1. LiYPo2 (R-3m, rhombohedral): TM unit cell volume (hexagonal axes, 12 atoms) 356.5 Å³
2. InSe (C2/m): SevenNet-0+D3(BJ) (machine-learned potential) unit-cell volume (8 atoms) 238.6 Å³, volume per atom 29.82 Å³
3. silica (SiO2) (P21/c, monoclinic): hybrid DFT (HSE06) volume of the unit cell (24 atoms) 364.6 Å³
4. Cs3Ce(PO4)2 (P-3m1): r²SCAN+U volume of the unit cell (Z = 1) 261.5 Å³